Calculated properties

DFT-r2SCAN predicts that Sr2Rh3Ga in R-3m has an interband ε2 (0.5 eV) of 44, an interband ε2 (0.75 eV) of 45, an interband ε2 (1 eV) of 37, an interband ε2 (1.25 eV) of 29, an interband ε2 (1.5 eV) of 22 and an interband ε2 (2 eV) of 21.